First-principles data

At the r2SCAN+rVV10 level, the I4/mmm TiGa$_{3}$(101)/P2$_{1}$/m Pt$_{6}$Si$_{5}$(001) interface shows a work of interfacial separation of 3.13 J m⁻², a d$_{min}$ (film–substrate) of 2.43 Å and a contact potential difference Φ(film) − Φ(substrate) of -0.65 eV.

According to SCAN+rVV10, Hf$_{4}$C$_{2}$AsS (P$\bar{6}$m2, No. 187) (-0.5% uniaxial strain along [0001]) has a DOS near E$_{F}$ (about ±0.2 eV) of 0.328 states/eV per atom.

At the r²SCAN level, Ni$_{2}$Ca$_{3}$Si$_{4}$ (C2/m, No. 12) shows a n(Ni 3d) per atom summed over filled states of 9.0, a DOS-weighted average of E − E$_{F}$ over occupied Ni 3d states of -2.34 eV, a n(Si 3p) per atom summed over filled states of 3.4 and a DOS-weighted average of E − E$_{F}$ over occupied Si 3p states of -3.12 eV.

According to r²SCAN, NiY$_{4}$Ge$_{8}$ (Pmm2, No. 25) has a bulk modulus of 84 GPa.

According to r²SCAN, Ga$_{2}$CoHf (Cmcm, No. 63) (-1% biaxial strain in the (100) plane) has a unit-cell parameter a of 4.028 Å, a b lattice parameter of 9.307 Å, a lattice parameter c of 6.288 Å, a mass density of 10.62 g/cm3, a mean NN distance of 2.449 Å and a smallest first-neighbour distance of cobalt of 2.399 Å.

According to r²SCAN, ZnAuMg$_{2}$ (P4/mmm, No. 123) has an average net Bader charge per Mg atom of 1.58 e, an average net Bader charge per Au atom of -1.89 e and an average net Bader charge per Zn atom of -1.28 e.

At the r²SCAN level, Ca2Pd2Au5In (P4/mbm) shows an optical dielectric constant (real part, 633 nm) of -10 and an imaginary part of the dielectric function at 633 nm of 11.

At the r²SCAN level, AuTaTi$_{2}$C (P4/mmm, No. 123) shows an average interband ε₂ between 800 and 2500 nm of 23.